Computed values

When cubic Ti₆Nb₂C₇ in P4₃32 is calculated with r²SCAN, the unit cell volume is 671.4 Å³ and the number of formula units Z is 4.